First-principles data

triclinic copper nickel chromium oxide Cu7NiCr8O32 [P-1]; r2SCAN+U; density: 4.23 g/cm³; energy above competing phases: 5 meV/atom
tetragonal Rh-In-Sn compound RhIn2Sn [P4_2/mnm]; r2SCAN+rVV10; shear modulus: 25 GPa; Young's modulus: 69 GPa
CsRbWF6 [P-31c]; r2SCAN+U shifted to the HSE06 gap; calculated onset above band gap: 4.04 eV; onset of direct absorption at 10 per μm: 6.45 eV; direct absorption at 589 nm: 0.00 per μm; efficiency of an ideal solar cell 0.5 μm thick by direct absorption: 0.3 %
CdSiP2 chalcopyrite; r2SCAN meta-GGA; mean Bader basin volume (Cd): 20.7 Å³; mean Bader basin volume (Si): 8.8 Å³; mean Bader basin volume (P): 27.7 Å³